Simulation summary

NiRh$_{2}$Pt (space group P4/mmm) was studied in r2SCAN, where its plasma energy equals 7.27 eV, its root-mean-square Fermi velocity equals 5.20 ×10⁵ m/s, its interconnect figure of merit ρλ equals 5.25 ×10⁻¹⁶ Ω m², its ħω_p,min equals 7.16 eV, its Drude plasma energy (maximum over directions) equals 7.48 eV and its ρλ along the most favorable axis equals 5.12 ×10⁻¹⁶ Ω m².
BiIn$_{2}$S$_{4}$ (space group Imma) was studied in r²SCAN+rVV10, where its plasma energy equals 3.16 eV, its root-mean-square Fermi velocity equals 6.28 ×10⁵ m/s, its interconnect figure of merit ρλ equals 31.1 ×10⁻¹⁶ Ω m², its ħω_p,min equals 2.75 eV, its Drude plasma energy (maximum over directions) equals 3.59 eV and its ρλ along the most favorable axis equals 24.8 ×10⁻¹⁶ Ω m².
Within r2SCAN, V$_{4}$CSe$_{5}$ (space group C2/m) is found to have a plasma energy of 0.88 eV, a root-mean-square Fermi velocity of 1.54 ×10⁵ m/s, an interconnect figure of merit ρλ of 109 ×10⁻¹⁶ Ω m², a ħω_p,min of 0.59 eV, a Drude plasma energy (maximum over directions) of 1.05 eV and a ρλ along the most favorable axis of 76.5 ×10⁻¹⁶ Ω m².
Within r2SCAN, YFe2B2C (space group I4/mmm) is found to have a plasma energy of 2.83 eV, a root-mean-square Fermi velocity of 3.12 ×10⁵ m/s, an interconnect figure of merit ρλ of 20.6 ×10⁻¹⁶ Ω m², a ħω_p,min of 1.55 eV, a Drude plasma energy (maximum over directions) of 3.28 eV and a ρλ along the most favorable axis of 15.3 ×10⁻¹⁶ Ω m².
CaMn$_{8}$S$_{16}$ (space group P$\bar{3}$m1) was studied in r²SCAN+rVV10, where its plasma energy equals 1.78 eV, its root-mean-square Fermi velocity equals 3.08 ×10⁵ m/s, its interconnect figure of merit ρλ equals 51.8 ×10⁻¹⁶ Ω m², its ħω_p,min equals 0.85 eV, its Drude plasma energy (maximum over directions) equals 2.09 eV and its ρλ along the most favorable axis equals 38.1 ×10⁻¹⁶ Ω m².
LaIr$_{2}$As$_{2}$ (space group P4/nmm) was studied in r2SCAN, where its plasma energy equals 3.35 eV, its root-mean-square Fermi velocity equals 4.37 ×10⁵ m/s, its interconnect figure of merit ρλ equals 20.6 ×10⁻¹⁶ Ω m², its ħω_p,min equals 2.94 eV, its Drude plasma energy (maximum over directions) equals 3.54 eV and its ρλ along the most favorable axis equals 17.7 ×10⁻¹⁶ Ω m².
MoFe$_{14}$Ge (space group Cmmm) was studied in r2SCAN, where its plasma energy equals 3.26 eV, its root-mean-square Fermi velocity equals 2.80 ×10⁵ m/s, its interconnect figure of merit ρλ equals 15.0 ×10⁻¹⁶ Ω m², its ħω_p,min equals 2.47 eV, its Drude plasma energy (maximum over directions) equals 3.63 eV and its ρλ along the most favorable axis equals 11.9 ×10⁻¹⁶ Ω m².
Within r2SCAN, Au5Sn2Ge2 (space group C2/m) is found to have a plasma energy of 4.71 eV, a root-mean-square Fermi velocity of 7.63 ×10⁵ m/s, an interconnect figure of merit ρλ of 18.1 ×10⁻¹⁶ Ω m², a ħω_p,min of 3.78 eV, a Drude plasma energy (maximum over directions) of 5.69 eV and a ρλ along the most favorable axis of 12.7 ×10⁻¹⁶ Ω m².